Crystal & Functional & Remark & Result \\
\hline
I-42d CuGaSe2(101) on I-42d AgGaS2(101) & hybrid DFT (HSE06) & not checked against measurements & valence offset (film less substrate) 0.91 eV; conduction offset (film less substrate) 0.01 eV \\
P$\bar{4}$m2 Si$_{3}$Ge (112) [diamond structure (110)] deposited on F$\bar{4}$3m CdSe (110) & r2SCAN+rVV10 with HSE06 band edges & - & valence offset (film less substrate) 1.70 eV; conduction offset (film less substrate) 1.14 eV \\
Aea2 Si2CN4(100) on Pm-3m Ca3SnO(110) & r2SCAN+rVV10 with HSE06 band edges & - & valence offset (film less substrate) -3.80 eV; conduction offset (film less substrate) 1.73 eV \\
I$\bar{4}$2d AgInS$_{2}$ (103) deposited on I$\bar{4}$2d CuGaSe$_{2}$ (103), coincidence cell 3 & r2SCAN+rVV10 with dielectric-dependent hybrid r2SCAN band edges & not checked against measurements & valence offset (film less substrate) -0.82 eV; conduction offset (film less substrate) -0.39 eV \\
P4$_{2}$/mnm GeO$_{2}$ (100) deposited on I2$_{1}$3 Hg$_{3}$S$_{2}$Cl$_{2}$ (100) & r2SCAN+rVV10 with HSE06 band edges & - & valence offset (film less substrate) -1.44 eV; conduction offset (film less substrate) -0.76 eV \\
Fm$\bar{3}$m NaBr (100) deposited on P$\bar{4}$m2 AlInP$_{2}$ (001) [zincblende (100)], coincidence cell 3 & r2SCAN+rVV10 with HSE06 band edges & - & valence offset (film less substrate) -2.31 eV; conduction offset (film less substrate) 0.845 eV \\
Pm$\bar{3}$m BaSnO$_{3}$ (100) deposited on Fm$\bar{3}$m NaH (100) & r2SCAN+rVV10 with HSE06 band edges & - & valence offset (film less substrate) -2.09 eV; conduction offset (film less substrate) -4.40 eV \\
P4/nmm SrHBr (001) deposited on Pm$\bar{3}$m SrTiO$_{3}$ (100) & r2SCAN+rVV10 with HSE06 band edges & - & valence offset (film less substrate) 0.228 eV; conduction offset (film less substrate) 1.67 eV \\
P6/mmm Li$_{3}$N (10$\bar{1}$0) deposited on R$\bar{3}$m RbLuS$_{2}$ (10$\bar{1}$4) & r2SCAN+rVV10 with HSE06 band edges & - & valence offset (film less substrate) 0.92 eV; conduction offset (film less substrate) -0.31 eV \\
R3c LiNbO3(11-20) on P42/mnm MgF2(100) & r2SCAN+rVV10 with HSE06 band edges & - & valence offset (film less substrate) 2.01 eV; conduction offset (film less substrate) -2.59 eV \\
R-3m Bi2Se3(0001) on R-3m BaGeF6(11-20) & r2SCAN+rVV10 with HSE06 band edges & - & valence offset (film less substrate) 4.89 eV \\
C2/c BeP2(11-1) on Fm-3m HfO2(111) & r2SCAN+rVV10 with HSE06 band edges & - & valence offset (film less substrate) 3.11 eV; conduction offset (film less substrate) -0.78 eV \\
Fd-3m Si(110) on P-4m2 AlGaAs2(112) [zincblende (110)], fit 3 & r2SCAN+rVV10 with HSE06 band edges & not checked against measurements & valence offset (film less substrate) 0.01 eV; conduction offset (film less substrate) -0.63 eV \\
P4$_{2}$/mnm TiO$_{2}$ (100) deposited on C2/m Ga$_{4}$GeO$_{8}$ (001) & r2SCAN+rVV10 with HSE06 band edges & - & valence offset (film less substrate) 0.231 eV; conduction offset (film less substrate) -0.642 eV \\
P4/nmm CaHBr(001) on Fd-3m Ge(100), fit 3 & r2SCAN+rVV10 with HSE06 band edges & - & valence offset (film less substrate) -3.07 eV; conduction offset (film less substrate) 1.41 eV \\
I$\bar{4}$2d CdSnAs$_{2}$ (100) deposited on I$\bar{4}$2d MgGeAs$_{2}$ (001) & hybrid DFT (HSE06) & not checked against measurements & valence offset (film less substrate) 0.21 eV; conduction offset (film less substrate) -1.13 eV \\